When HfTi2N2 [Immm] (at 10 GPa) is calculated with PBEsol (remark: without LO-TO splitting), the ω_max(Γ) is 667 1/cm. We ran HSE06 on cubic Ag7Sn [#225] ((111)-plane biaxial strain: +1.5%, cell clamped out of plane) (remark: without LO-TO splitting) and found that its ω_max(Γ) is 149 1/cm. When tetragonal LiNa2S4Ta [#111] (-2% [100] uniaxial strain) is calculated with HSE06 (remark: without LO-TO splitting), the ω_max(Γ) is 444 1/cm. We ran PBEsol on trigonal GeSi5Sn2 [#156] ((0001) plane strained biaxially by -1.6%) (remark: without LO-TO splitting) and found that its ω_max(Γ) is 453 1/cm. We ran r2SCAN on Li2BiSbTe4 [P2/m] (remark: without LO-TO splitting) and found that its ω_max(Γ) is 198 1/cm. When CsK3Au2Bi2 [Pm] is calculated with r2SCAN (remark: without LO-TO splitting), the ω_max(Γ) is 150 1/cm. When Cs2HfSe3 [Cmcm] is calculated with MACE-MPA-0+D3(BJ) (machine-learned potential) (remark: without LO-TO splitting), the ω_max(Γ) is 258 1/cm. We ran PET-MAD-S 1.6 (machine-learned potential) on rhombohedral Lu2SbTe [#160] (remark: without LO-TO splitting) and found that its ω_max(Γ) is 157 1/cm.